First-principles data

Within optB86b-vdW, IrOsO2Br4 (space group C2/m) is found to have a density of 7.29 g/cm³, an energy above competing phases of 111 meV/atom and a states at Fermi level of 0.45 per eV per atom.

CsLiCl2 (space group P4/nmm) was studied in DFT (r2SCAN), where its density equals 3.07 g/cm³, its energy above competing phases equals 7 meV/atom and its cohesive energy equals 3.38 eV/atom.

Within DFT (r2SCAN), TbMg6Ru (space group P4mm) is found to have a density of 3.89 g/cm³ and a states at Fermi level of 0.41 per eV per atom.

CaPbI4 (space group Pmma) was studied in optB86b-vdW, where its density equals 4.99 g/cm³ and its energy above competing phases equals 43 meV/atom.

Within r²SCAN+rVV10, Th2N2Po (space group I4/mmm) is found to have a density of 10.34 g/cm³, an energy above competing phases of -367 meV/atom and a cohesive energy of 7.00 eV/atom.

SbAsO3 (space group P21/c) was studied in DFT (r2SCAN), where its density equals 4.83 g/cm³, its energy above competing phases equals -17 meV/atom and its cohesive energy equals 4.11 eV/atom.

SrGaSi (space group P-6m2) was studied in DFT (r2SCAN), where its density equals 4.30 g/cm³, its cohesive energy equals 3.65 eV/atom and its states at Fermi level equals 0.32 per eV per atom.

Within DFT (r2SCAN), TiCrCo2Si2 (space group I-42d) is found to have a density of 5.75 g/cm³, an energy above competing phases of 154 meV/atom and a cohesive energy of 4.91 eV/atom.

Li2Ag (space group P6/mmm) was studied in DFT (r2SCAN), where its density equals 4.18 g/cm³, its cohesive energy equals 2.14 eV/atom and its states at Fermi level equals 0.324 per eV per atom.

Bi2Sn2Ge5Te10 (space group R3m) was studied in r²SCAN+rVV10, where its density equals 6.79 g/cm³, its energy above competing phases equals 37 meV/atom and its cohesive energy equals 3.16 eV/atom.

SnPO3F (space group Cc) was studied in DFT-PBEsol, where its density equals 3.28 g/cm³.

Within r²SCAN+rVV10, CaVP2Se6 (space group P-1) is found to have a density of 4.21 g/cm³, an energy above competing phases of 37 meV/atom and a cohesive energy of 3.84 eV/atom.

Within DFT (r2SCAN), LaSbTe (space group Pnma) is found to have a density of 6.75 g/cm³, an energy above competing phases of -90 meV/atom, a cohesive energy of 4.40 eV/atom and a states at Fermi level of 0.03 per eV per atom.

Within DFT (r2SCAN), MgMnBi (space group P21/m) is found to have a density of 7.06 g/cm³, a cohesive energy of 2.52 eV/atom and a states at Fermi level of 0.45 per eV per atom.

Rb2Ac2SeS3 (space group Pm) was studied in r²SCAN+rVV10, where its density equals 4.98 g/cm³, its energy above competing phases equals 3 meV/atom and its cohesive energy equals 4.82 eV/atom.

Within DFT (r2SCAN), NaRhGe (space group P4/nmm) is found to have a density of 5.64 g/cm³, an energy above competing phases of -72 meV/atom, a cohesive energy of 4.00 eV/atom and a states at Fermi level of 0.18 per eV per atom.

Within DFT-PBEsol, Cu2InGaTe4 (space group I-4) is found to have a density of 6.052 g/cm³, a mean distance to the nearest neighbour of 2.592 Å, a lattice constant a of 6.083 Å, a lattice constant c of 12.19 Å, a mean distance from In to its 4 nearest neighbours of 2.802 Å and a mean distance from Ga to its 4 nearest neighbours of 2.655 Å.

La2CoFeO6 (space group R-3) was studied in DFT-PBE, where its density equals 6.98 g/cm³, its energy above competing phases equals -7 meV/atom and its cohesive energy equals 6.04 eV/atom.

LaCoSiH (space group P4/nmm) was studied in DFT (r2SCAN), where its density equals 5.96 g/cm³, its energy above competing phases equals -14 meV/atom, its cohesive energy equals 4.61 eV/atom and its states at Fermi level equals 0.48 per eV per atom.

K2NiAs2 (space group Cmcm) was studied in DFT (r2SCAN), where its density equals 3.61 g/cm³, its energy above competing phases equals -34 meV/atom and its cohesive energy equals 2.95 eV/atom.

Rb2TaIBr6 (space group Fd-3m) was studied in DFT (r2SCAN), where its density equals 3.57 g/cm³, its energy above competing phases equals 60 meV/atom and its cohesive energy equals 3.20 eV/atom.

Within DFT (r2SCAN), ThZrFe4 (space group F-43m) is found to have a density of 9.35 g/cm³, an energy above competing phases of 145 meV/atom, a cohesive energy of 5.01 eV/atom and a states at Fermi level of 1.14 per eV per atom.

Within DFT (r2SCAN), CsTlTa2S6 (space group Cm) is found to have a density of 4.99 g/cm³, an energy above competing phases of 25 meV/atom and a cohesive energy of 4.78 eV/atom.

Within r²SCAN+rVV10, Sr2CoO4 (space group I4/mmm) is found to have a density of 5.61 g/cm³, an energy above competing phases of 5 meV/atom, a cohesive energy of 5.26 eV/atom and a states at Fermi level of 0.29 per eV per atom.